{"compound": "Hf2N2Se", "space_group": "P63/mmc", "system": "Hf-site Al", "method": "r2SCAN with HSE06 band edges", "trap level E_t − E_v (0/1−) [eV]": 0.01, "trap depth E_c − E_t (0/1−) [eV]": 1.46}
{"compound": "In5Ga2N7", "space_group": "P21", "method": "DFT (r2SCAN)", "ionisation energy of a hydrogen-like donor [meV]": 6.0, "hydrogenic donor radius [Å]": 95.1, "static dielectric constant for point-charge screening": 12.7}
{"compound": "Mn2MoO9Sr3", "space_group": "P-3m1", "method": "hybrid DFT (HSE06)", "computed band gap in one spin channel [eV]": 3.02}
{"compound": "ScZnGa2", "space_group": "P4/mmm", "method": "DFT (r2SCAN)", "reflectivity (450 nm) [%]": 68, "reflectivity (550 nm) [%]": 66, "reflectivity (633 nm) [%]": 63, "reflectivity (650 nm) [%]": 63}
{"compound": "Bi8Zr3Ti5O28", "space_group": "P1", "method": "hybrid DFT (HSE06)", "computed lowest direct bandgap [eV]": 4.08, "computed band gap in the presence of spin-orbit coupling [eV]": 3.76, "calculated density [g cm⁻³]": 7.24, "decomposition energy ΔE_d (compound minus competing phases) [meV per atom]": 27}
{"compound": "IrPdScSn", "space_group": "F-43m", "method": "DFT (r2SCAN)", "Sc 3d PDOS at E_F (states/eV/Sc atom)": 0.47, "Ir 5d PDOS at E_F (states/eV/Ir atom)": 0.74, "Pd 4d PDOS at E_F (states/eV/Pd atom)": 0.37, "Sn 5s PDOS at E_F (states/eV/Sn atom)": 0.060, "Sn 5p PDOS at E_F (states/eV/Sn atom)": 0.49}
{"compound": "AlAsSeZn", "space_group": "R3m", "system": "Se-site N, growth conditions giving the lowest defect formation energy", "method": "r2SCAN with HSE06 band edges", "E_f(q = 0, E_F = E_VBM) [eV]": 3.34, "E_f(q = -1, E_F = E_VBM) [eV]": 3.42}
{"compound": "Cu6Ge", "space_group": "R-3m", "method": "DFT (r2SCAN)", "average volume per atom [A^3/atom]": 12}
{"compound": "InPbSb", "space_group": "P63mc", "system": "(0001) in-plane biaxial strain of +1.5%", "method": "DFT (PBEsol)", "remark": "doubtful", "density of states within about 0.2 eV of the Fermi energy [states/eV per atom]": 0.422}
{"compound": "AgAlV2", "space_group": "P4/nmm", "method": "DFT (r2SCAN)", "net magnetic moment μ [μB/atom]": 0.0}
{"compound": "AlCuSe4Sn", "space_group": "I-4", "method": "r2SCAN+rVV10", "maximum phonon frequency [1/cm]": 370, "maximum ω_LO(Γ) [1/cm]": 370, "mean vibrational frequency [1/cm]": 166, "Debye temperature from the mean phonon frequency [K]": 318, "width of the widest forbidden frequency range between phonon bands [1/cm]": 106, "energy of zero-point lattice vibrations [meV per atom]": 30.8}
{"compound": "LaCo2In2B", "space_group": "P4/mmm", "method": "PET-OMat-S (machine-learned potential)", "min. optical phonon freq. at Γ (imag. as negative) [1/cm]": 80.68}
{"compound": "Cmcm YSi(010) on C2221 BaNb2O6(001)", "method": "r2SCAN+rVV10", "shortest interatomic distance across the interface [Å]": 2.16, "interfacial dipole shift [eV]": -1.43}
{"compound": "O3PdZn2", "space_group": "P42/mmc", "method": "DFT (r2SCAN)", "average volume per atom [A^3/atom]": 12}
{"compound": "AmP7", "space_group": "P21/c", "method": "DFT (r2SCAN)", "E_hull [meV per atom]": 0.0, "E_coh per atom [eV atom⁻¹]": 3.65, "calculated density [g cm⁻³]": 4.72, "E_form (SOC) [eV atom⁻¹]": -0.396}
{"compound": "Al6CuRu5", "space_group": "Immm", "system": "(011) surface", "method": "RPBE", "surface formation energy [J m-2]": 2.2}
{"compound": "At2GeSc2", "space_group": "R-3m", "method": "r2SCAN+rVV10", "E_hull [meV per atom]": 0.0, "calculated density [g cm⁻³]": 6.52, "E_form (SOC) [eV atom⁻¹]": -1.010, "density of states at the Fermi energy including spin-orbit interaction [per eV per atom]": 0.15}
{"compound": "orthorhombic Bi2S3", "method": "r2SCAN shifted to the HSE06 gap+SOC", "n (E ∥ a, λ = 589 nm)": 4.11, "refractive index n along [010] at λ = 589 nm": 5.08, "refractive index along the c axis at 589 nm": 4.78}
{"compound": "C16H12F3NO3", "space_group": "P-1", "method": "DFT (r2SCAN)", "r2SCAN-calculated gap in the absence of spin-orbit effects [eV]": 2.32}
{"compound": "Na2SiN2", "space_group": "C2/m", "method": "GAM", "min. optical phonon freq. at Γ (imag. as negative) [1/cm]": 114.0}
{"compound": "O4SbSc", "space_group": "P21/c", "system": "temperature: 600 K", "method": "DFT (r2SCAN)", "frequency below which phonons contribute 50% of κ_L in 100 nm grains [1/cm]": 114, "frequency below which phonons contribute 90% of κ_L in 100 nm grains [1/cm]": 306}
{"compound": "monoclinic Ga2S3", "system": "[001]–[010] shear strain: +3.38%", "method": "DFT (r2SCAN)", "electron effective mass m* [m0]": 0.28}
{"compound": "Au3C6KNa2", "space_group": "C2/m", "method": "hybrid DFT (HSE06)", "computed bandgap energy [eV]": 2.2}
{"compound": "C2MoN2Ti3", "space_group": "P4mm", "method": "DFT (PBEsol)", "min. optical phonon freq. at Γ (imag. as negative) [1/cm]": 157.4}
{"compound": "TiSnO4", "space_group": "P-421m", "method": "r2SCAN+rVV10", "shear modulus of elasticity [GPa]": 106, "modulus of elasticity [GPa]": 276}
{"compound": "SrPbZr2Se6", "space_group": "Pmn21", "method": "DFT (r2SCAN)", "calculated density [g cm⁻³]": 5.944, "mean distance to the closest neighbouring atom [Å]": 2.728, "length of lattice vector a [Å]": 3.975, "unit-cell edge length b [Å]": 9.217, "lattice constant c [Å]": 14.51, "mean nearest-neighbour (NN) distance of strontium for a coordination number of 8 [Å]": 3.256}
{"compound": "BeCdGe2N4", "space_group": "I-4", "method": "hybrid DFT (HSE06)", "computed lowest direct bandgap [eV]": 2.99, "computed band gap in the presence of spin-orbit coupling [eV]": 2.98}
{"compound": "NaEr4Ge4", "space_group": "Pnma", "system": "(120) surface", "method": "DFT (r2SCAN)", "work function Φ [eV]": 3.3}
{"compound": "CoMnO6Sc2", "space_group": "P21/c", "method": "r2SCAN+U", "lattice vibrational free energy at 50 K [meV per atom]": 69, "lattice vibrational free energy at 100 K [meV per atom]": 69, "lattice vibrational free energy at 200 K [meV per atom]": 62, "lattice vibrational free energy at 298 K [meV per atom]": 48, "lattice vibrational free energy at 600 K [meV per atom]": -30, "lattice vibrational free energy at 1000 K [meV per atom]": -188}
{"compound": "CaMgAuZn", "space_group": "F-43m", "method": "DFT (r2SCAN)", "formation enthalpy [eV atom⁻¹]": -0.4}
{"compound": "NbSc6Te2", "space_group": "P-62m", "method": "DFT (r2SCAN)", "Sc 3d PDOS at E_F (states/eV/Sc atom)": 1.05, "Nb 4d PDOS at E_F (states/eV/Nb atom)": 0.50, "Te 5s PDOS at E_F (states/eV/Te atom)": 0.011, "Te 5p PDOS at E_F (states/eV/Te atom)": 0.054}
{"compound": "Mn2As3P5", "space_group": "P1", "method": "hybrid DFT (HSE06)", "average volume per atom [A^3/atom]": 15}